First-principles data

crystal & space group & case & functional & remark & result \\
\hline
ZnSe & - & zinc-vacancy-assisted migration of zinc-site silicon, q=0 & r2SCAN meta-GGA & - & three-dimensional migration energy 2.16 eV; energy at the top of the highest solute-atom jump 2.16 eV \\
LaPd$_6$Bi & No. 123 & - & r2SCAN meta-GGA & metallic, and in good metals electrons carry most of the heat & B/G 3.04; longitudinal speed of sound 4.02 km/s; v$_t$ 1.92 km/s; average speed of sound 2.16 km/s; Debye temperature (Θ$_D$) 246 K; amorphous limit of the lattice thermal conductivity 0.64 W/m-K \\
Au$_2$HgSiS$_3$Se & No. 8 & - & r2SCAN meta-GGA & - & a-axis length 8.663 Å; cell length b 7.678 Å; cell length c 7.135 Å; crystallographic density D$_x$ 6.914 g/cm^3; average distance from each atom to its closest neighbor 2.261 Å; angle between the a and c axes of the conventional cell 126.2 ° \\
TbNi4Si & Cmmm & - & r2SCAN meta-GGA & - & worst-axis ρ$_{0λ}$ 15.1 ×10⁻¹⁶ Ω m² \\
ε-Bi$_2$O$_3$ & No. 56 & $\mathrm{Cl_{O}}$, atomic position 8e: 0.13, 0.06, 0.83 & HSE06 hybrid DFT & - & ε(+/0) − E$_v$ 2.74 eV; E$_c$ − ε(+/0) 0.54 eV; ε(0/-) − E$_v$ 2.81 eV; E$_c$ − ε(0/-) 0.46 eV \\
SbO(AsO$_4$) & No. 19 & p-type conduction & r²SCAN with spin–orbit coupling & The holes are so heavy that they may hop rather than move in bands, which the calculation assumes & Seebeck coefficient (1e+18 cm⁻³ doping, 600 K) 796 μV/K; Seebeck coefficient (1e+19 cm⁻³ doping, 600 K) 597 μV/K; Seebeck coefficient (1e+20 cm⁻³ doping, 600 K) 398 μV/K; Seebeck coefficient (1e+21 cm⁻³ doping, 600 K) 195 μV/K \\
Pd$_3$Nb$_6$S$_{17}$Br & No. 8 & - & HISS & - & average DOS within approximately ±0.4 eV of the Fermi level 0.118 states/eV per atom \\
GeSiS3 & P21/c & at 300 K & r²SCAN+rVV10 & - & median v$_g$ of heat-carrying phonons along the direction of lowest κ 1.6 km/s; median lifetime of heat-carrying phonons along the direction of lowest thermal conductivity 29 ps \\
orthorhombic Bi$_2$Se$_3$ & - & - & HSE06 with spin–orbit coupling & - & undoped Seebeck coefficient at 600 K -367 μV/K; undoped Seebeck coefficient at 900 K -252 μV/K \\
VNi$_3$Pt & No. 8 & - & r²SCAN with spin–orbit coupling & - & m$_{orb}$(V) for M ∥ b -0.005 Bohr magnetons; m$_{orb}$(Pt) for M ∥ b 0.031 Bohr magnetons \\
Co5Pd & P-3m1 & (10-10) surface, 6.6 Å film & DFT (PBEsol) & - & E$_{surf}$ 2.5 J m-2 \\
CuPdP$_2$O$_7$ & No. 9 & - & r²SCAN+rVV10 & - & E$_f$ -1.7 eV atom⁻¹ \\